Compound  Theory  Remark  Ec − EF at the interface [eV]  EF − Ev at the interface [eV]
1T'-MoTe₂(001) on a Cu₃AsS₄(010) substrate  r2SCAN+rVV10 with HSE06 band edges  this method failed a lab check: a barrier's change between two metals on one substrate  0.342  0.628
Hf(10-10) on a ferroelectric orthorhombic ZrO₂(100) substrate  r2SCAN+rVV10 with HSE06 band edges  this method failed a lab check: a barrier's change between two metals on one substrate  1.17  4.33
YPd₃(111) on a Ba₃Nb₂O₈(0001) substrate  r2SCAN+rVV10 with HSE06 band edges  this method failed a lab check: a barrier's change between two metals on one substrate  1.09  5.10
PtGe₂(010) on a CuCrO₂(1-102) substrate  r2SCAN+rVV10 with HSE06 band edges  this method failed a lab check: a barrier's change between two metals on one substrate  1.58  1.68